| Crystal | Symmetry | Method | Result |
|---|---|---|---|
| rock-salt TaC | Fm-3m | r2SCAN | cell volume V 89.16 Å³; number of atoms in the cell 8 |
| VNb2CN2 | P-6m2 | PBEsol | cell volume V (6 atoms) 60.77 Å³ |